Calculated properties

r²SCAN+U predicts that CaSc2MoO6 (P1) has a ΔE_hull of 74 meV per atom and a crystallographic density Dx of 4.35 g/cm³.
r²SCAN+rVV10 predicts that As2MnTe4 (C2/m) has an electron DOS mass mde of 0.37 m_e, an effective density of states at the conduction band edge at 300 K of 5.6e+18 cm^-3, an energy separation to the next conduction band of the same spin of 0.08 eV, a hole effective mass of 0.87 m_e, a mh* (DOS) of 1.6 m_e and a VB effective density of states at 300 K of 4.9e+19 cm^-3.
r²SCAN+U gives Fe3Li4Mn3O16Sb2 (P1) a ΔE_hull of 7 meV per atom, a crystallographic density Dx of 4.86 g/cm³ and a formation energy with SOC of -1.949 eV atom⁻¹.
r²SCAN+rVV10 gives W(110) on Al2O3(0001) (corundum structure) (remark: this method failed a lab check: a work of adhesion's change between two substrates) a work of separation W_sep of 1.37 J m⁻², a work of adhesion (lesser of the work of separation and twice the metal surface energy) of 1.37 J m⁻² and a wetting angle of 131 °.
r²SCAN+rVV10 gives Ba2IInO3 (P4/nmm) an abs(CQ) for I of 163 MHz and a highest nuclear quadrupole resonance frequency of iodine of 48.9 MHz.
PET-MAD-S 1.6 (machine-learned potential) gives Ag2Cl6SnSr (R3) a G_Hill of 5.42 GPa, a VRH-averaged elastic modulus E of 15.33 GPa, a c11 of 40.03 GPa, a c12 of 30.17 GPa, a c13 of 26.27 GPa and a c33 of 30.81 GPa.
r²SCAN+U gives Bi2CoO6 (P42/mnm) an average volume per atom of 13 Å^3/atom.
r2SCAN gives Au5Zn7 (C2/m) a ρλ product along the least favorable axis of 19.6 ×10⁻¹⁶ Ω m².